With hybrid DFT (HSE06), we obtain for orthorhombic SiTe (Cmc21) a computed band gap of 1.02 eV. As measured, SiTe (amorphous) has an optical gap of 1.24 eV (mobility edge to mobility edge transition, pump-probe reflectivity).